Calculations on CoPt2Al2 (space group Imm2) with PET-OMat-S (machine-learned potential) yield a lowest optical phonon frequency at Γ (imaginary shown as negative) of 73.02 1/cm.

With r2SCAN+U, we obtain for lithium iron(III) oxide (LiFeO2) (space group Pna21) (temp. 300 K) a κph ∥ a of 18 W/mK, a b-axis lattice thermal conductivity of 18 W/mK and a c-axis lattice thermal conductivity of 20 W/mK.

Calculations on Ti4GeSe8 (space group R-3m) with r2SCAN meta-GGA yield a plasma frequency of 1.56 eV, a Fermi-surface rms average of vF of 2.13 ×10⁵ m/s, a figure of merit ρ0λ of 46.6 ×10⁻¹⁶ Ω m², a minimum unscreened plasma frequency of 0.65 eV, a maximum plasma frequency of 1.86 eV and a resistivity × MFP along the best axis of 33.4 ×10⁻¹⁶ Ω m².

With r2SCAN meta-GGA, we obtain for Bi4Cu3V2O14 (space group P-1) an elastic stiffness constant C44 of 43.6 GPa, an elastic stiffness constant C55 of 32.4 GPa, an elastic stiffness constant C66 of 22.0 GPa, an elastic stiffness constant C14 of -0.9 GPa, an elastic stiffness constant C15 of 14.1 GPa and an elastic stiffness constant C16 of 5.9 GPa.